Computed values

crystal; space group; method; remark; magnetic moment per atom [μ_B/atom]
AgGaHgTe3; Cm; HSE06+D3; -; 0.00
Ba3SrAs2; P-3m1; r²SCAN; -; 0.00
O2PbRbTl; P2_1/c; r²SCAN+rVV10; -; 0.00
Ba2La2Co4O11; P4/mmm; r²SCAN; the magnetic order is undecided; 0.21